Calculations on zircon-type LuVO4 (I41/amd) with HSE06+D3 yield a cell volume (24 atoms) of 301.0 Å³ and a volume per atom of 12.54 Å³. With DFT (PBEsol), we obtain for zinc aluminum selenide (I-4) a unit-cell volume (14 atoms) of 330.0 Å³ and a volume per atom of 23.57 Å³. With HSE06 hybrid DFT, we obtain for Sc2ZrIn (P4/mmm) a volume of the unit cell (Z = 1) of 92.73 Å³ and a volume per atom of 23.18 Å³. With HSE06 hybrid DFT, we obtain for CdIn4La (P4/mmm) a cell volume of 161.6 Å³ and a number of formula units Z of 1.